Calculated properties

AlGaMgO4 [R3m]
functional: PBE
unit cell volume (hexagonal axes): 226.5 Å³
number of formula units Z: 3
volume per atom: 10.78 Å³

CdO [Pm-3m]
functional: r2SCAN
unit cell volume (Z = 1): 24.12 Å³

ZnTlF6 [P-1]
functional: r2SCAN+D3(BJ)
unit cell volume: 108.6 Å³
number of atoms in the cell: 8

HgCd3S2Te2 [P3m1]
functional: MACE-MPA-0 (machine-learned potential)
unit cell volume (8 atoms): 252.6 Å³

NiAsO3 [P1]
functional: r2SCAN+U
unit cell volume: 120.2 Å³
number of formula units Z: 2

InGaO3 [R3m]
functional: HSE06
unit cell volume (hexagonal axes, 15 atoms): 172.2 Å³
volume per atom: 11.48 Å³

HfScInAl [I4/mmm]
functional: PET-OMat-S (machine-learned potential)
unit cell volume: 329.1 Å³
number of atoms in the cell: 16

CO2 [Fd-3m]
functional: LDA
unit cell volume: 247.2 Å³
number of atoms in the cell: 24

WS2 [P63/mmc]
functional: CHGNet 0.3.0+D3(BJ) (machine-learned potential)
unit cell volume: 106.6 Å³
number of atoms in the cell: 6

ZnHgTe2 [P21/m]
functional: SCAN+rVV10
unit cell volume: 246.8 Å³
number of formula units Z: 2

HgSnSe [P4/nmm]
functional: PBEsol
unit cell volume: 156.0 Å³
number of formula units Z: 2

LaYO3 [C2/m]
functional: r2SCAN
unit cell volume: 301.0 Å³
number of atoms in the cell: 20

CaRhSn [P4/nmm]
functional: r2SCAN+D3(BJ)-ATM
unit cell volume: 137.2 Å³
number of atoms in the cell: 6

IrPtSi2 [Pmn21]
functional: PET-OMAD-S (machine-learned potential)
unit cell volume: 115.5 Å³
number of formula units Z: 2

CdHgZn2Te2Se2 [Cm]
functional: PBEsol
unit cell volume: 449.7 Å³
number of formula units Z: 2

TaWMoSe6 [Cm]
functional: r2SCAN+D3(BJ)
unit cell volume (18 atoms): 375.2 Å³

Tl3PS4 [Pnma]
functional: HSE06
unit cell volume (Z = 4): 940.2 Å³

Ti2AlN [R3m]
functional: r2SCAN+rVV10
unit cell volume (hexagonal axes): 156.1 Å³
number of atoms in the cell: 12

BaSnN2 [I-42d]
functional: rev-vdW-DF2
unit cell volume (Z = 4): 303.7 Å³
volume per atom: 18.98 Å³

YOs2Ge2 [I4/mmm]
functional: PBEsol
unit cell volume (10 atoms): 174.6 Å³
volume per atom: 17.46 Å³

Fe2O3 [P-1]
functional: r2SCAN+U
unit cell volume: 219.8 Å³
number of atoms in the cell: 20

Sr4Al2C [I41/amd]
functional: r2SCAN
unit cell volume: 873.8 Å³
number of atoms in the cell: 28

Sr2Ca4Te3Se3 [C2/m]
functional: MS0
unit cell volume (24 atoms): 755.4 Å³

Ba2BiNbO6 [C2/m]
functional: r2SCAN+D3(BJ)
unit cell volume: 312.5 Å³
number of formula units Z: 2
volume per atom: 15.62 Å³

Ta3CN2 [Amm2]
functional: PET-OMAD-S (machine-learned potential)
unit cell volume: 137.7 Å³
number of formula units Z: 2

RbInSi2S6 [P32]
functional: r2SCAN+rVV10
unit cell volume (Z = 3): 737.1 Å³

SbTeI [C2/m]
functional: vdW-DF-cx
unit cell volume: 412.0 Å³
number of atoms in the cell: 12
volume per atom: 34.33 Å³

NiAu8Sc7S16 [C2/m]
functional: r2SCANh
unit cell volume: 1419 Å³
number of atoms in the cell: 64

Y2PdAl6 [P-3m1]
functional: r2SCAN
unit cell volume (9 atoms): 170.5 Å³

CaSrBiAsO6 [R3]
functional: HSE06
unit cell volume (hexagonal axes, Z = 3): 396.5 Å³
volume per atom: 13.22 Å³

Cs3K2AuP2 [R-3m]
functional: HSE06
unit cell volume (hexagonal axes): 844.2 Å³
number of formula units Z: 3

CaIn2C2 [P2/m]
functional: PBE
unit cell volume (Z = 1): 92.46 Å³